tetragonal Sr$_2$Cu$_2$TeSeF$_2$ (P4mm) was studied in r2SCAN + SOC, where its valence spin splitting equals 0.00 meV, its valence spin splitting coefficient α equals 0.05 eV Å and its conduction spin splitting equals 0.00 meV. Within r2SCAN + SOC, monoclinic SrYAlSe$_4$ (P2$_1$/m) is found to have a valence spin splitting of 0.00 meV, a valence spin splitting coefficient α of 0.00 eV Å, a conduction spin splitting of 0.00 meV and a conduction spin splitting coefficient α of 0.00 eV Å. tetragonal Mg$_2$ZnN$_2$ (I4/mmm) was studied in r2SCAN + SOC, where its valence spin splitting equals 0.00 meV, its valence spin splitting coefficient α equals 0.00 eV Å, its conduction spin splitting equals 0.00 meV and its conduction spin splitting coefficient α equals 0.00 eV Å. Within r2SCAN + SOC, HgAsP (R3m) is found to have a valence spin splitting of 0.00 meV, a conduction spin splitting of 0.00 meV and a conduction spin splitting coefficient α of 0.08 eV Å. Within r2SCAN + SOC, monoclinic Ca$_2$BiRhO$_6$ (P2$_1$/c) is found to have a valence spin splitting of 0.00 meV, a valence spin splitting coefficient α of 0.00 eV Å, a conduction spin splitting of 0.00 meV and a conduction spin splitting coefficient α of 0.00 eV Å. bøgvadite (Na$_2$Ba$_2$SrAl$_4$F$_{20}$) was studied in r2SCAN + SOC, where its valence spin splitting equals 0.00 meV, its valence spin splitting coefficient α equals 0.00 eV Å, its conduction spin splitting equals 0.00 meV and its conduction spin splitting coefficient α equals 0.00 eV Å. Within r2SCAN + SOC, orthorhombic I$_3$Cl (Cmc2$_1$) is found to have a valence spin splitting of 5 meV, a valence spin splitting coefficient α of 0.10 eV Å and a conduction spin splitting of 4 meV. Within r2SCAN + SOC, hexagonal BaZn(CO$_3$)F$_2$ (P6$_3$/m) is found to have a valence spin splitting of 0.00 meV, a valence spin splitting coefficient α of 0.00 eV Å, a conduction spin splitting of 0.00 meV and a conduction spin splitting coefficient α of 0.00 eV Å.